{"compound": "Zr3O4F4", "space_group": "I-42m", "method": "r2SCAN", "cell volume per atom [Å³/atom]": 11.9}
{"compound": "Cu2O, doped with 10^17.7 cm⁻³ Mg, grown at 625 °C with anion share 1", "method": "r2SCAN", "log10 of the p-type carrier density in 1/cm³": 19.20, "acceptor ionisation energy [eV]": 0.145}
{"compound": "AlAsInP", "space_group": "Pmm2", "system": "+0.5% axial strain in the [001] direction", "method": "PBEsol", "remark": "doubtful", "low-frequency dielectric constant": 13.2}
{"compound": "La2Bi2Ti3O12", "space_group": "Fmm2", "method": "r2SCAN", "mass per unit volume [g cm⁻³]": 7.01, "signed distance to the hull of all other phases (positive above) [meV/atom]": -2, "E_coh per atom [eV per atom]": 6.18}